Computed values

crystal & symmetry & case & theory & remark & result \\
\hline
lanthanum chromium germanide (LaCrGe$_3$) & No. 194 & - & r²SCAN & - & electric field gradient (EFG) V$_{zz}$ at lanthanum nuclei 3.24 ×10²¹ V/m²; asymmetry parameter η of the La EFG tensor 0.00; absolute value of the nuclear quadrupole coupling constant of lanthanum 16.1 MHz; position of the highest-frequency peak in the lanthanum NQR spectrum 3.45 MHz; electric field gradient (EFG) V$_{zz}$ at chromium nuclei -1.30 ×10²¹ V/m²; asymmetry parameter η of the Cr EFG tensor 0.00 \\
yttrium aluminum carbide (Y$_5$Al$_3$C$_4$) & No. 127 & - & r²SCAN & - & per cent change in a-axis length for a unit-cell volume change of 1 per cent 0.36; Δc/c (%) per 1% ΔV/V 0.28 \\
potassium sodium gold oxide (K$_2$Na$_3$AuO$_4$) & No. 12 & - & r²SCAN & - & band gap pressure coefficient 54.4 meV/GPa; calculated hydrostatic deformation potential of the gap (dE_g/dlnV) -2.63 eV; calculated direct-gap volume deformation potential a$_V$ -1.23 eV; K 48.3 GPa \\
melt-quenched amorphous As$_7$Ge$_{30}$S$_{35}$Te$_{28}$ & - & - & r²SCAN+rVV10 & a learned potential made the glass; its conductivities tend to be high & 300 K min. thermal conductivity (Cahill-Pohl) 0.29 W/m·K; κ$_{min}$ (Cahill-Pohl, high-T limit) 0.30 W/m·K; longitudinal acoustic (LA) sound velocity v$_{LA}$ 2.46 km s⁻¹; S-wave velocity 1.35 km s⁻¹ \\
Fe-Co compound Fe$_4$Co$_3$ & No. 166 & - & r²SCAN & - & worst-axis resistivity scaling figure of merit ρ$_0$ × λ 11.4 ×10⁻¹⁶ Ω m²; transport spin polarisation 79 % \\
AgTaSe3 & Cmcm & - & LDA & doubtful: it includes the strain energy of another functional's geometry & E$_{form}$ -0.48 eV/atom \\
FePdOTe & No. 129 & - & r²SCAN & doubtful: it relaxed to a cell whose proportions differ from the given one's by over 8% & c$_{13}$ 44.24 GPa; c$_{33}$ 99.48 GPa; c$_{44}$ 7.55 GPa; largest on-site spin moment 3.716 μ_B; VRH Poisson's ratio 0.365 \\
rubidium palladium selenide (RbPd$_2$Se$_3$) & No. 164 & - & r²SCAN+rVV10 & - & m$_e$* in the ab plane 0.37 m0; effective electron mass in the c direction 16 m0 \\
Sr-Mg-In compound SrMgIn$_4$ & No. 71 & - & r²SCAN & - & Im ε$_{inter}$ at ħω = 3 eV 12; Im ε$_{inter}$ at ħω = 5 eV 3.2 \\
copper magnesium oxide (Cu$_2$MgO$_4$) & No. 63 & - & r²SCAN & - & V/N 9.1 Å3/atom \\
scandium copper oxide (Sc$_3$CuO) & No. 127 & - & r²SCAN & - & lattice parameter a 6.050 angstrom; cell length c 4.420 angstrom; volumetric mass density 4.402 g/cm3; mean nearest-neighbour distance 2.310 angstrom \\
Cd$_3$AsCl$_3$ & No. 62 & - & HSE06 & - & calculated E$_{gap}$ 2.46 eV \\
Er$_2$SiO$_4$Se & No. 57 & - & r²SCAN & - & wavenumber of the highest-lying longitudinal polar phonon 1007 cm-1 \\
octalithium silicate & No. 185 & n-type conduction & HSE06 with spin–orbit coupling & - & highest power factor normalised by the relaxation time at 900 K 17 ×10¹⁰ W/(m K² s) \\
La$_6$P$_2$SeS$_3$ & No. 12 & - & r²SCAN+rVV10 & - & bulk modulus B$_0$ 82 GPa \\
BaSbF$_5$ & No. 129 & - & r²SCAN, of the electrons alone, at long wavelengths & - & birefringence magnitude 0.052; RI 1.615 \\
lanthanum nickel silicide (LaNiSi) & No. 109 & - & r²SCAN & - & V/N 20.4 Å3/atom \\
beryllium diboride & No. 63 & - & r²SCAN & - & V/N 7.7 Å3/atom \\
thorium nitride bromide & No. 129 & -0.5% equibiaxial strain in (001) & r²SCAN+D3(BJ) & - & calculated smallest valence-to-conduction band gap at the same k-point 3.080 eV \\
tantalum silicide (Ta$_8$Si) & No. 139 & - & r²SCAN & - & V/N 17.5 Å3/atom \\
Ta2NbSbO10 & Pm & +1.5% biaxial strain in the (010) plane & rev-vdW-DF2 & doubtful & conduction-band effective mass 1.21 m0 \\
potassium thallium bromide (K$_5$TlBr$_6$) & No. 12 & - & r²SCAN+rVV10 & - & E$_{form}$ -1.80 eV/atom \\
Ti6CoPd & Pm-3 & - & HSE12s & - & V/N 15.2 Å3/atom \\
arsenenic acid & No. 14 & - & r²SCAN+rVV10 & - & conduction-band effective mass 0.53 m0 \\